monoclinic K3MnO3 (space group P21/c)
functional: r²SCAN
⟨μ_spin(Mn)⟩ including induced moments: 3.95 μ_B

cubic Ag3ZnIn8 (space group Pm-3m)
functional: r²SCAN
dNN(Zn–In): 2.84 Å
dNN(Ag–In): 2.87 Å

I4/mcm Ta5Si3(101) on Fm-3m Ag(111)
functional: r2SCAN+rVV10
work of separation (WoS): 2.59 J/m²
shortest interatomic distance across the interface: 2.61 Å
contact potential difference V_CPD: -0.320 eV

orthorhombic SnVF4 (space group Cmmm)
functional: r2SCAN+U
⟨μ_spin(V)⟩ including induced moments: 3 μ_B

triclinic W3TeO12 (space group P1)
functional: r²SCAN
κ_lat along the a axis at 300 K from the phonon Boltzmann equation in r2SCAN: 10.85 W/mK
BTE-calculated b-direction phonon thermal conductivity κph at 300 K in r2SCAN: 11.74 W/mK
κL,c(300 K) from DFT (r2SCAN) + phonon BTE: 10.45 W/mK
phonon MFP at 50% of cumulative κL at 300 K from the Boltzmann transport equation with r2SCAN: 26.6 nm
average LTC at 300 K excluding isotope scattering, from r2SCAN Boltzmann transport calculations: 11.04 W/mK
four-phonon contribution to the total scattering rate of heat-carrying phonons at 300 K (BTE, r2SCAN): 4.4 %

trigonal SrAlPuO6 (space group P-31c)
functional: r2SCAN+U
O 2p orbital occupancy per atom: 4.7
occupied O 2p band center relative to the valence band maximum: -2.23 eV

AgZnInS3 (space group Cm)
functional: HISS+SOC
electron band mass: 0.20 m0

hexagonal InS (indium(II) sulfide) (space group P63/mmc), at 300 K
functional: r2SCAN+rVV10
force from third-order IFCs as % of that from second-order IFCs at classical thermal displacements: 19
4ph percentage of the scattering rate of heat-carrying modes: 15
Wigner coherence term as a percentage of total κL: 0.00